We ran DFT-PBEsol on Li3Sc (Pm-3m) and found that its cell volume is 83.71 Å³ and its number of formula units Z is 1. When Li$_3$Sc$_3$Ge$_2$As (P$\bar{6}$2m) is calculated with DFT (r2SCAN), the cell volume (Z = 1) is 157.2 Å³. We ran DFT-PBEsol on TaNb$_8$ (I4/mmm) and found that its cell volume (18 atoms) is 316.1 Å³. We ran hybrid DFT (HSE06) on Zr$_5$NbBC$_4$ (C2/m) and found that its cell volume is 306.1 Å³ and its number of atoms in the cell is 22. When YNiAl (P$\bar{6}$2m) is calculated with rVV10, the cell volume is 165.9 Å³, the number of atoms in the cell is 9 and the volume per atom is 18.43 Å³. We ran r2SCAN+D3(BJ) on NbOCl$_2$Br (C2/m) and found that its cell volume is 481.1 Å³ and its number of atoms in the cell is 20. We ran DFT-PBEsol on AsTe$_2$ (C2/m) and found that its cell volume is 329.5 Å³, its number of formula units Z is 4 and its volume per atom is 27.46 Å³. When Pb8SSe7 (P-6m2) is calculated with PET-OMat-S (machine-learned potential), the cell volume is 581.9 Å³ and the number of formula units Z is 1.